{"compound": "ordered Al0.25Ga0.75P", "space_group": "P-43m, no. 215", "method": "PET-MAD-S 1.6+D3(BJ) (machine-learned potential)", "unit-cell volume [Å³]": 160.2, "number of atoms in the cell": 8}
{"compound": "SbOF", "space_group": "P212121, no. 19", "method": "DFT (PBE)", "unit-cell volume [Å³]": 233.0, "number of formula units Z": 4, "volume per atom [Å³]": 19.42}
{"compound": "Cd3SSeTe", "space_group": "Cm, no. 8", "method": "PET-OMAD-S+D3(BJ) (machine-learned potential)", "unit-cell volume (Z = 4) [Å³]": 669.1}
{"compound": "D03 TaW3", "method": "EAM (force field)", "unit-cell volume [Å³]": 260.4, "number of formula units Z": 4}
{"compound": "SrAu4Sb2", "space_group": "R-3m, no. 166", "method": "DFT (PBEsol)", "unit-cell volume (hexagonal axes, 21 atoms) [Å³]": 475.0, "volume per atom [Å³]": 22.62}
{"compound": "In2ZnN", "space_group": "Cmcm, no. 63", "method": "r2SCAN meta-GGA", "unit-cell volume (Z = 4) [Å³]": 270.2, "volume per atom [Å³]": 16.89}
{"compound": "Mn5Fe3Si16", "space_group": "Cm, no. 8", "method": "r2SCAN meta-GGA", "unit-cell volume (Z = 2) [Å³]": 608.2, "volume per atom [Å³]": 12.67}
{"compound": "BaZnCu2", "space_group": "C2/m, no. 12", "method": "r2SCAN meta-GGA", "unit-cell volume [Å³]": 178.2, "number of atoms in the cell": 8, "volume per atom [Å³]": 22.27}
{"compound": "K2TaNbO6", "space_group": "I4mm, no. 107", "method": "DFT-LDA", "unit-cell volume [Å³]": 247.3, "number of formula units Z": 2}
{"compound": "CoSb3", "space_group": "Im-3, no. 204", "method": "SCAN", "unit-cell volume (Z = 8) [Å³]": 729.4}
{"compound": "Cd2Mg3ZnTe6", "space_group": "P1, no. 1", "method": "r2SCAN meta-GGA", "unit-cell volume [Å³]": 400.0, "number of formula units Z": 1}
{"compound": "Sc2TiB4H2", "space_group": "R-3m", "method": "r2SCAN meta-GGA", "unit-cell volume (hexagonal axes) [Å³]": 244.4, "number of formula units Z": 3}
{"compound": "MgPdCu4", "space_group": "F-43m", "method": "r2SCAN meta-GGA", "unit-cell volume (24 atoms) [Å³]": 316.3}
{"compound": "Ag2BiGaTe4", "space_group": "I-4, no. 82", "method": "r2SCAN meta-GGA", "unit-cell volume [Å³]": 551.7, "number of atoms in the cell": 16, "volume per atom [Å³]": 34.48}
{"compound": "SnHfSi2O7", "space_group": "C2", "method": "r2SCAN meta-GGA", "unit-cell volume [Å³]": 278.6, "number of atoms in the cell": 22, "volume per atom [Å³]": 12.66}
{"compound": "WRu7", "space_group": "P-6m2, no. 187", "method": "r2SCAN meta-GGA", "unit-cell volume [Å³]": 110.2, "number of atoms in the cell": 8}
{"compound": "Nd2ZnVO6", "space_group": "P4/mmm, no. 123", "method": "DFT (PBEsol)", "unit-cell volume (Z = 1) [Å³]": 113.8, "volume per atom [Å³]": 11.38}
{"compound": "BaMgH2F2", "space_group": "Cmc21, no. 36", "method": "r²SCAN+rVV10", "unit-cell volume [Å³]": 320.9, "number of formula units Z": 4, "volume per atom [Å³]": 13.37}
{"compound": "chalcopyrite ZnGeSb2", "space_group": "I-42d", "method": "HSE06+D3", "unit-cell volume [Å³]": 436.5, "number of atoms in the cell": 16, "volume per atom [Å³]": 27.28}
{"compound": "NiAs-type TiS", "method": "DFT (PBEsol)", "unit-cell volume (Z = 2) [Å³]": 57.07}
{"compound": "Sr2Gd2O5", "space_group": "R-3m, no. 166", "method": "r2SCAN meta-GGA", "unit-cell volume (hexagonal axes, Z = 3) [Å³]": 420.7}
{"compound": "LuScTi2O7", "space_group": "C2", "method": "SevenNet-l3i5 (machine-learned potential)", "unit-cell volume (22 atoms) [Å³]": 305.6}
{"compound": "Pr5Ru3Al2", "space_group": "I213", "method": "r2SCAN meta-GGA", "unit-cell volume (Z = 4) [Å³]": 976.0}
{"compound": "fluorite-type RaF2", "method": "r2SCAN meta-GGA", "unit-cell volume (Z = 4) [Å³]": 261.0}
{"compound": "antiperovskite Mn3AgN", "space_group": "Pm-3m", "method": "r2SCAN meta-GGA", "unit-cell volume [Å³]": 65.15, "number of atoms in the cell": 5, "volume per atom [Å³]": 13.03}
{"compound": "Zr3TiAl8", "space_group": "R3m", "method": "r2SCAN meta-GGA", "unit-cell volume (hexagonal axes) [Å³]": 618.5, "number of formula units Z": 3}
{"compound": "PdCuIn4", "space_group": "I422, no. 97", "method": "r2SCAN meta-GGA", "unit-cell volume (Z = 2) [Å³]": 238.7}
{"compound": "Na2ZnTe2", "space_group": "Ibam, no. 72", "method": "DFT (PBE)", "unit-cell volume (20 atoms) [Å³]": 595.2}
{"compound": "HfZrN2", "space_group": "P3m1, no. 156", "method": "PET-OMat-S (machine-learned potential)", "unit-cell volume [Å³]": 191.0, "number of formula units Z": 4}
{"compound": "Cs2Ca2H2Cl3F", "space_group": "C2/m, no. 12", "method": "r²SCAN+SOC", "unit-cell volume (20 atoms) [Å³]": 513.6, "volume per atom [Å³]": 25.68}
{"compound": "Ge2ZrTiO6", "space_group": "R3m, no. 160", "method": "optB88-vdW", "unit-cell volume (hexagonal axes) [Å³]": 403.4, "number of formula units Z": 3, "volume per atom [Å³]": 13.45}
{"compound": "cubic perovskite CaSnO3", "space_group": "Pm-3m, no. 221", "method": "DFT (PBE)", "unit-cell volume [Å³]": 67.04, "number of formula units Z": 1}